RuIr [R-3m, No. 166] by MACE-MPA-0 (machine-learned potential) => cell volume V (hexagonal axes) 85.28 Å³, number of atoms in the cell 6
Zr3VP4 [P3m1, No. 156] by PBEsol => cell volume V (Z = 1) 135.1 Å³
CuFeCoSnGe [Pmma, No. 51] by HSE06 (remark: doubtful) => cell volume V (Z = 2) 153.2 Å³, volume per atom 15.32 Å³
ZrPd2Al [P63/mmc, No. 194] by r2SCAN => cell volume V 136.7 Å³, number of formula units Z 2
KLiNb2S6 [R3, No. 146] by PBEsol => cell volume V (hexagonal axes) 752.8 Å³, number of atoms in the cell 30
Sc4Pd2In5 [Pbam, No. 55] by r2SCAN => cell volume V (22 atoms) 463.1 Å³
NiCr2S2Cl4 [C2/m, No. 12] by r²SCAN+rVV10 => cell volume V (Z = 2) 358.6 Å³, volume per atom 19.92 Å³
Ga3AlPBi3 [Pmm2, No. 25] by PBEsol => cell volume V (Z = 1) 227.7 Å³
Sr4Mn2NCl9 [P-421m, No. 113] by r²SCAN+U+rVV10 => cell volume V 815.7 Å³, number of atoms in the cell 32
MgCdHgTe3 [Imm2, No. 44] by r2SCAN => cell volume V (Z = 2) 417.9 Å³, volume per atom 34.83 Å³
cubic PbTiO3 [Pm-3m] by CHGNet 0.3.0 (machine-learned potential) => cell volume V 62.82 Å³, number of atoms in the cell 5
CaCd2P2 [P-3m1, No. 164] by r2SCAN => cell volume V 112.4 Å³, number of formula units Z 1
KCaBi [P4/nmm, No. 129] by PET-OMAD-S+D3(BJ) (machine-learned potential) => cell volume V (6 atoms) 221.0 Å³
LaCoO3 [P4/mbm] by PBEsol (remark: doubtful) => cell volume V 108.8 Å³, number of formula units Z 2
monoclinic KO3Cl by PBE+D3 => cell volume V 181.3 Å³, number of formula units Z 2, volume per atom 18.13 Å³
BaAlGeH [P3m1, No. 156] by r2SCAN => cell volume V (Z = 1) 86.08 Å³, volume per atom 21.52 Å³